Calculated properties

Crystal; System; Functional; Transition level above valence band (+4/+3) [eV]; Transition level above valence band (+3/+1) [eV]; Transition level above valence band (+1/-2) [eV]
monoclinic hafnium oxide; C–Zr complex (C_{O}–Zr_{Hf}); PBE0; 2.99; 3.22; 3.36